Calculated properties

formula	space group	case	method	result
AgAlSSe	I212121	Ga substituting for Al, 1 in 8	r2SCAN	ΔE_sub 0.97 eV
KSn	I41/acd	-	r2SCAN	effective mass of holes in the a–b plane 0.63 mₑ; c-axis hole effective mass 0.62 mₑ
orthorhombic S2Sc2Se	Immm, no. 71	-	derived from AMSET without the carriers' screening of phonons (r2SCAN's bands fitted to HSE06's, with spin-orbit coupling), and from the phonons' Boltzmann equation (r2SCAN)	n-type zT_max at 900 K with κ_lat extrapolated from 300 K 0.41
orthorhombic Sc3Zn8 intermetallic	Immm, no. 71	-	r2SCAN	electronic DOS at the Fermi energy 0.48 per eV per atom